Simulation summary

Within HSE06, Mg2CrTiN4 [P2/m] is found to have a theoretical spin-resolved band gap (one channel) of 1.90 eV.

Within HSE06, Sr3CaMn2FeO10 [I4mm] is found to have a theoretical spin-resolved band gap (one channel) of 1.86 eV.

Within HSE06, Ba7Sc(BO3)6 [R-3] is found to have a theoretical spin-resolved band gap (one channel) of 6.31 eV.

K2PaNpSe4 [P2/m] was studied in HSE06, where its theoretical spin-resolved band gap (one channel) equals 3.22 eV.

Within HSE06, MnN2Se2 [C2/m] is found to have a theoretical spin-resolved band gap (one channel) of 1.68 eV.

AlRhIrO6 [P-31c] was studied in HSE06, where its theoretical spin-resolved band gap (one channel) equals 3.19 eV.

Li3Cu4FeO8 [C2/m] was studied in HSE06, where its theoretical spin-resolved band gap (one channel) equals 3.38 eV.

Within HSE06, Ba3ScTi2O8 [P-3m1] is found to have a theoretical spin-resolved band gap (one channel) of 5.75 eV.